orthorhombic Ag3PSe4 (space group Pmn21, #31), -3% biaxial strain parallel to (001) / DFT-HSE06 (remark: doubtful: this method may have relaxed the cell to another structure than the given one) / volume: 24.5 Å³/atom
NpSn3 (space group Pm-3m), +4.5% biaxial strain in the (001) plane / DFT-PBEsol / magnetic moment: 0.00 μB/atom
rhombohedral Na2Hg2CaBi2 (space group R-3m, #166), -2% biaxial strain parallel to (0001) / DFT-r2SCAN / strain normal to the (0001) plane: 1.974 %
triclinic NiNb2Te2O10 (space group P-1, #2) / r²SCAN+U / sizes of spin moments (with spin-orbit coupling, Ni): 1.72 μB
Sr5SeS4 (space group C2/m), Sr vacancy, site 2a at 0 0 0, in the growth that favours it most / r²SCAN+rVV10 with HSE06 band edges / formation energy with Fermi level in mid gap: 1.37 eV
hexagonal Cu2HfIn (space group P63/mmc, #194) / DFT-r2SCAN / shear modulus: 62.3 GPa / Young's modulus: 162 GPa / Poisson ratio: 0.30 / density: 10.6 g/cm³ / hydrostatic bulk modulus: 134 GPa / universal anisotropy index: 0.07
tetragonal BaSr2CaRh (space group P4/mmm, #123) / DFT-r2SCAN / unscreened plasma energy of free electrons: 2.50 eV / least unscreened plasma energy over polarisations: 2.44 eV / lowest plasmon: 5.48 eV / plasmonic quality −ε1/ε2 at 633 nm: 0.10 / sunlight absorbed by an opaque piece: 48 % / daylight through a 10 nm film: 40 %
cubic Ba2CuTaO6 (space group Fm-3m, #225) / DFT-r2SCAN / energy above hull: 36 meV/atom / cohesive energy: 5.90 eV/atom / density: 7.79 g/cm³ / formation energy with spin-orbit coupling: -2.603 eV/atom
orthorhombic BaPt (space group Cmcm, #63) / DFT-r2SCAN / elastic constant (C11): 66.2 GPa / elastic constant (C12): 34.2 GPa / elastic constant (C13): 34.9 GPa / elastic constant (C22): 66.3 GPa / elastic constant (C23): 40.3 GPa / elastic constant (C33): 68.4 GPa
orthorhombic Ca3Ga2Ge2 (space group Immm, #71), neutral Ge vacancy defect (VGe), vs. pure elements, 35 atoms/cell / DFT (LDA) (remark: doubtful: it includes the strain energy of another functional's geometry) / formation energy: 2.44 eV
Sc2Pd2Ge3 (space group Cmcm) / DFT-r2SCAN / formation energy: -0.77 eV/atom
BaAl(BO3)F2 (space group P-62c), Al vacancy / DFT-HSE06 / transition level below conduction band (+2/+1): 7.44 eV / transition level above valence band (+1/0): 0.98 eV / transition level below conduction band (+1/0): 7.32 eV / transition level above valence band (0/-1): 2.36 eV / transition level below conduction band (0/-1): 5.95 eV